r2SCAN predicts that Cu$_{2}$MnS$_{8}$Sn$_{3}$ (R-3m) has a Sn 5p electron count per atom (filled states) of 2.0, a S 3p electron count per atom (filled states) of 4.7 and a DOS-weighted average of E − E$_{F}$ over occupied S 3p states of -3.79 eV.

HSE06+SOC gives electrons in orthorhombic PdSe2 (Pbca) a highest power factor normalised by the relaxation time at room temperature of 10 ×10¹⁰ W/(m K² s), a highest power factor normalised by the relaxation time at 600 K of 28 ×10¹⁰ W/(m K² s) and a highest power factor normalised by the relaxation time at 900 K of 49 ×10¹⁰ W/(m K² s).

r²SCAN with HSE06 band edges predicts that a Li self-interstitial (Li$_{i}$) in H$_{7}$LiMg$_{2}$Ru (P6$_{3}$/mmc) has a ZPL for capture of a valence-band hole (initial charge state 0) of 4.19 eV, a lattice relaxation energy for hole capture by the 0 charge state of 0.45 eV, an average phonon energy for hole capture in charge state 0 of 107 meV, a HR factor S, lower limit (h⁺ capture, charge state 0) of 4.2, a classical energy barrier for hole capture by multiphonon emission at charge 0 of 7.83 eV and a vertical emission energy for radiative hole capture by the 0 state of 3.74 eV.

r2SCAN gives CaMgSc$_{2}$ (P4mm) a volume per atom of 27.9 Å3/atom.

r2SCAN gives Sn-119 Moessbauer spectrometry of CSn$_{2}$V$_{6}$ (P-62m) a chemical isomer shift of tin relative to SnO$_{2}$ or CaSnO$_{3}$ of 1.68 mm/s, a Sn Mössbauer ΔE$_{Q}$ of -1.57 mm/s, a V$_{zz}$ at the Sn nucleus of 18.9 ×10²¹ V/m² and a quadrupole asymmetry parameter for tin of 0.04.

r2SCAN gives Pd$_{4}$Sb$_{4}$Ti$_{2}$Zr (Pm) a Sb 5s electron count per atom (filled states) of 1.6, a DOS-weighted average of E − E$_{F}$ over occupied Sb 5s states of -10.16 eV, a Sb 5p electron count per atom (filled states) of 3.6 and a DOS-weighted average of E − E$_{F}$ over occupied Sb 5p states of -3.61 eV.

r²SCAN+rVV10 predicts that Ga$_{3}$Sb$_{4}$Zn (I-42m) has a density of states at the Fermi level with spin-orbit coupling of 0.30 per eV per atom.

r²SCAN shifted to the HSE06 gap predicts that CuFSeSn (P4/nmm) has a refractive index in the long-wavelength limit of 3.18, an ε$_{∞}$ of 10.1, an optical constant n at 589 nm of 4.37, a static electronic birefringence of 0.459, an optical birefringence at 589 nm of 1.519 and a photon energy hν at the 1 per micron onset of direct absorption of 2.06 eV.